Computed values

When Cr3Si-type Nb3Pt is calculated with PBEsol+DMFT, the Sommerfeld coefficient γ is 15.648 mJ/(mol K²). We ran r2SCAN on KTl4F12 (space group Im-3) and found that its formation energy relative to the convex hull is 74 meV atom⁻¹, its atomization energy per atom is 3.26 eV per atom, its density of states at the Fermi level is 0.07 per eV per atom, its γ_bare is 2.7 mJ/(mol K²), its mass per unit volume is 5.46 g/cm³ and its formation enthalpy with spin-orbit coupling is -2.061 eV per atom. When TaCr2AlC2 (space group P63/mmc) is calculated with PBEsol+DMFT, the Sommerfeld coefficient γ is 26.922 mJ/(mol K²). We ran r2SCAN on La6Zn5Sb (space group Cmmm) and found that its formation energy relative to the convex hull is 53 meV atom⁻¹, its atomization energy per atom is 3.27 eV per atom, its density of states at the Fermi level is 0.84 per eV per atom, its γ_bare is 23.8 mJ/(mol K²), its mass per unit volume is 6.48 g/cm³ and its formation enthalpy with spin-orbit coupling is -0.483 eV per atom. We ran r2SCAN on SrNi2Ge2 (space group I4/mmm) and found that its isochoric molar heat capacity at 50 K is 42.0 J/(mol K), its isochoric molar heat capacity at 100 K is 83.5 J/(mol K), its isochoric molar heat capacity at 200 K is 111.0 J/(mol K), its isochoric molar heat capacity at 298 K is 118.5 J/(mol K), its isochoric molar heat capacity at 600 K is 123.0 J/(mol K) and its isochoric molar heat capacity at 1000 K is 124.0 J/(mol K). We ran PBEsol+DMFT on Mo2Si3C5 (space group R3m) and found that its Sommerfeld coefficient γ is 7.25 mJ/(mol K²). When AlB2-type VB2 is calculated with r2SCAN, the dimensionless electron–phonon coupling (EPC) strength λ is 0.32, the percentage of the electron-phonon coupling constant λ from the three lowest branches is 64 %, the superconducting transition temperature is 0.00 K, the anisotropic superconducting transition temperature is 0.43 K, the renormalized Sommerfeld coefficient γ_0(1 + λ_ep) is 3.8 mJ/(K² mol of formula units) and the electronic density of states N(E_F) for both spin directions is 0.41 per eV per atom. In the lab, it shows a Sommerfeld coefficient of 4.74 mJ/(mol K²). When Pd5Si (space group Cmcm) is calculated with r2SCAN, the formation energy relative to the convex hull is 72 meV atom⁻¹, the atomization energy per atom is 4.54 eV per atom, the density of states at the Fermi level is 0.58 per eV per atom, the γ_bare is 8.16 mJ/(mol K²) and the mass per unit volume is 10.62 g/cm³. In the lab, Pd5Si (monoclinic, P21) shows a density of 10.76 g/cm³ (calculated from X-ray cell).